| Compound | Space group | Method | Result |
|---|---|---|---|
| In8Sr19N7 | Fm-3m | r²SCAN+rVV10 | 11 component of the elastic stiffness tensor in Voigt notation 77.6 GPa; 12 component of the elastic stiffness tensor in Voigt notation 23.7 GPa; 44 component of the elastic stiffness tensor in Voigt notation 26.8 GPa |
| NiCoSi | Pnma | r2SCAN meta-GGA | 11 component of the elastic stiffness tensor in Voigt notation 276 GPa; 12 component of the elastic stiffness tensor in Voigt notation 156 GPa; 13 component of the elastic stiffness tensor in Voigt notation 152 GPa; 22 component of the elastic stiffness tensor in Voigt notation 355 GPa; 23 component of the elastic stiffness tensor in Voigt notation 148 GPa; 33 component of the elastic stiffness tensor in Voigt notation 356 GPa |
| Ga2Ru2Ca2C | C2/m | r2SCAN meta-GGA | 11 component of the elastic stiffness tensor in Voigt notation 151 GPa; 12 component of the elastic stiffness tensor in Voigt notation 34.5 GPa; 13 component of the elastic stiffness tensor in Voigt notation 51.0 GPa; 22 component of the elastic stiffness tensor in Voigt notation 110 GPa; 23 component of the elastic stiffness tensor in Voigt notation 73.0 GPa; 33 component of the elastic stiffness tensor in Voigt notation 112 GPa |
| Sn2CrF6 | P-1 | r²SCAN+U+rVV10 | 24 component of the elastic stiffness tensor in Voigt notation -3.6 GPa; 25 component of the elastic stiffness tensor in Voigt notation 3.0 GPa; 26 component of the elastic stiffness tensor in Voigt notation -4.0 GPa; 34 component of the elastic stiffness tensor in Voigt notation -6.1 GPa; 35 component of the elastic stiffness tensor in Voigt notation -3.9 GPa; 36 component of the elastic stiffness tensor in Voigt notation -0.8 GPa |